Computed values

Compound; Symmetry; System; Method; Remark; Result
Sr2SnH8; C2/m; -; HSE; doubtful: it includes the strain energy of another functional's geometry; formation energy -0.13 eV/atom
Gd2S3-type Sc₂O₃; -; -; r²SCAN; -; "electron occupation of the 3d subshell per scandium atom 1.2; VBM-referenced center of mass of the occupied Sc 3d partial DOS -2.72 eV; electron occupation of the 2p subshell per oxygen atom 5.0; VBM-referenced center of mass of the occupied O 2p partial DOS -2.27 eV"
AgIn₃Se₅; P1; electrons; HSE06 + spin-orbit coupling; -; "maximum power factor divided by relaxation time at 300 K 1.4 ×10¹⁰ W/(m K² s); maximum power factor divided by relaxation time at 600 K 3.9 ×10¹⁰ W/(m K² s); maximum power factor divided by relaxation time at 900 K 6.9 ×10¹⁰ W/(m K² s)"
YIrGa₄; Pmma; -; r²SCAN; -; "spectral reflectance R(λ) at 450 nm 58 %; spectral reflectance R(λ) at 550 nm 57 %; spectral reflectance R(λ) at 633 nm 58 %; spectral reflectance R(λ) at 650 nm 58 %"
NaVO₂F₂; P2₁; fluorine-on-oxygen antisite, site 2a: 0.41 0.51 0.86; r2SCAN with HSE06 band edges; "further charges may be stable; Its formation energy is below zero at every Fermi level, so either the crystal takes up this defect in bulk, or a competing phase that would limit it isn't listed"; "ε(+/0) − E_v 2.61 eV; E_c − ε(+/0) 1.26 eV"
MnFe14Ge; Cmmm; -; r²SCAN; -; "smallest iron–iron separation d_min 2.44 Å; first-neighbor distance r(Fe–Ge) 2.49 Å; first-neighbor distance r(Mn–Fe) 2.49 Å"
CrMnRh₂; P4/mmm; -; r²SCAN; -; "site-resolved magnetic moment (Cr) -2.99 μB; site-resolved magnetic moment (Mn) 3.63 μB; site-resolved magnetic moment (Rh) 0.13 μB"
Cu₅Au₂Zn; I4/mmm; -; r²SCAN; -; "real part of the dielectric constant at a wavelength of 633 nm -14; ε″(633 nm) 5.6"
CoCu3Ga6; P3m1; -; r²SCAN; -; "volume-normalized absorption cross section of a small nanosphere in water (400–700 nm) 11 μm²/μm³; volume-normalized absorption cross section of a small nanosphere in water (700–1350 nm) 4.6 μm²/μm³"
WPd2Pt3; Cmmm; -; r²SCAN; -; volume per atom 15.1 Å3/atom
Ba3Te2Se; P-3m1; electrons; HSE06 + spin-orbit coupling; -; "maximum power factor divided by relaxation time at 300 K 10 ×10¹⁰ W/(m K² s); maximum power factor divided by relaxation time at 600 K 29 ×10¹⁰ W/(m K² s); maximum power factor divided by relaxation time at 900 K 50 ×10¹⁰ W/(m K² s)"
AlGa3Se4TeS; Pm; -; HSE; -; formation energy -0.73 eV/atom
Sr₂BiNbO₆; C2/m; -; DFT-LDA; -; computed direct gap E_g,dir 2.050 eV
Ca₃Ir₂Ge₃; Cmcm; -; r²SCAN; -; "interband ε_2 at 0.5 eV 67; interband ε_2 at 0.75 eV 40; interband ε_2 at 1 eV 27; interband ε_2 at 1.25 eV 17; interband ε_2 at 1.5 eV 13; interband ε_2 at 2 eV 13"
SrPt₂AlSn; P2₁/m; -; r²SCAN; -; electronic density of states N(E_F) with SO coupling 0.54 per eV per atom
Th₄Ge₃N₂; C2/m; -; r²SCAN; -; "interband ε_2 at 3 eV 14; interband ε_2 at 5 eV 7.6"
Ba₆W₃O₁₄; P3; -; GGA-PBEsol; doubtful: it relaxed to a cell whose proportions differ from the given one's by over 8%; volume per atom 18.1 Å3/atom
Sr₂ErPaBi₄; P2/m; -; r2SCAN+rVV10; 4f levels left out; "distance to the convex hull 6 meV atom⁻¹; ρ_calc 8.49 g/cc; ΔH_f (incl. SOC) -0.889 eV/atom"
Sr₂ZnGa; P4/mmm; -; r²SCAN; -; "average Sr Bader charge 1.26 e; average Zn Bader charge -1.14 e; average Ga Bader charge -1.37 e"
kagome Fe₃Sn₂; -; calculated at 600 K; r²SCAN; "metallic, and in good metals electrons carry most of the heat; by PBEsol, their part is 14 W/(m K) at 300 K; the lattice part leaves out scattering by electrons, so may be too high"; "lattice thermal conductivity along the a axis 1.1 W/m-K; phonon thermal conductivity along b 1.1 W/m-K; κ_lat (c axis) 0.70 W/m-K"
NaNpCl₅; C2/c; -; r2SCAN+rVV10; -; volume per atom 29.8 Å3/atom
Sr₂ZnTe₂F₂; P4̄m2; (100) plane strained biaxially by +2.4%; r²SCAN; -; "total energy per atom referenced to zero strain 8.581 meV atom⁻¹; average in-plane normal stress (+ tensile, − compressive) 2.307 GPa"
TlYPuCl₆; P3̄1c; -; r2SCAN+U; -; formation energy -2.19 eV/atom
La₃RuI₃; P2₁/m; -; r2SCAN + spin-orbit coupling; The undoped crystal's own electrons and holes change the coefficient by 10 μV/K or more up to 10²⁰ per cm³ at 300 K, up to 10²⁰ at 600 K and up to 10²¹ at 900 K, and the second set's often at heavier doping and lower temperature too. Those values hang on the overlap, and on giving electrons and holes the same relaxation time. r2SCAN can close a real gap. HSE06 gives these bands a gap of 0.14 eV; "Seebeck coeff. (intrinsic, 3rd most conductive direction, 300 K) 40 uV/K; Seebeck coeff. (intrinsic, 3rd most conductive direction, 600 K) 78 uV/K; Seebeck coeff. (intrinsic, 3rd most conductive direction, 900 K) 78 uV/K"